Computed values

crystal; symmetry; case; method; result
Sc3CuAl3Si2; P-62m; -; r2SCAN; phonon-limited resistivity at 300 K along the best direction in r2SCAN, with any correction for spin-orbit coupling 24.52 μΩ cm
ScAl2B6; P6/mmm; spin-orbit: if heavy; r2SCAN; "phonon-limited resistivity at 300 K along the best direction in r2SCAN, with any correction for spin-orbit coupling 6.52 μΩ cm; ratio of the highest to the lowest resistivity by direction in r2SCAN, with any correction for spin-orbit coupling 1.19; phonon-limited resistivity at 77 K by Ziman's formula in r2SCAN, with any correction for spin-orbit coupling 0.21 μΩ cm; rise of the phonon-limited resistivity with temperature at 300 K in r2SCAN, with any correction for spin-orbit coupling 0.562 % per K; Drude lifetime of the electrons at 300 K in r2SCAN, with any correction for spin-orbit coupling 19.1 fs; plasma energy in r2SCAN, with any correction for spin-orbit coupling 5.93 eV"